{"formula": "BiSbTe3", "sg": "R3m", "case": "sheet, 2 layers", "xc": "PBE+D3(BJ)", "energy of cleavage [J m⁻²]": 0.5}
{"formula": "MoReS4", "sg": "Pmma", "case": "ultrathin sheet, 2 layers", "xc": "PBE+D3(BJ)", "energy of cleavage [J m⁻²]": 0.6}
{"formula": "TiSn4S10", "sg": "C2/m", "case": "ultrathin sheet, 1 layer", "xc": "PBE+D3(BJ)", "energy of cleavage [J m⁻²]": 0.4}
{"formula": "tetragonal FeTe", "case": "ultrathin sheet, 1 layer", "xc": "PBE+D3(BJ)", "energy of cleavage [J m⁻²]": 0.6}